Calculated properties

LaRhGeO₅ [Pbam, orthorhombic] by r²SCAN => total magnetic moment per atom 0.0 μB/atom